At the r2SCAN level, Cs4O (I-43m) shows a total magnetic moment per atom of 0.00 μB per atom. According to r²SCAN+rVV10, CsCl-type thallium monoiodide (Pm-3m) has a total magnetic moment per atom of 0.00 μB per atom. According to r²SCAN+rVV10, Ca3Li2N6 (P63/mcm) (remark: the magnetic order is undecided) has a total magnetic moment per atom of 0.03 μB per atom. At the r2SCAN level, PrB2C2 (P4/mbm) (remark: 4f moments left out) shows a total magnetic moment per atom of 0.00 μB per atom. According to r²SCAN+rVV10, FeOCl·4H2O (P4/m) has a total magnetic moment per atom of 0.00 μB per atom. At the r2SCAN level, PbMgF4 (Cmc21) shows a total magnetic moment per atom of 0.00 μB per atom. At the r²SCAN+rVV10 level, AlAsO3 (P21/c) shows a total magnetic moment per atom of 0.00 μB per atom. At the r²SCAN+rVV10 level, Sc2CuRbSe4 (Cmcm) shows a total magnetic moment per atom of 0.00 μB per atom.